Calculated properties

NaYOsH6 [F-43m] (at 8 GPa) was studied in HSE06+BSE, where its BSE refractive index at 589 nm equals 2.464.
chalcopyrite BeCN2 [I-42d] was studied in HSE06+BSE, where its BSE refractive index at 589 nm equals 2.170.
Pb$_{2}$AlTaO$_{6}$ [Fm$\bar{3}$m] was studied in HSE06+BSE, where its BSE refractive index at 589 nm equals 2.705.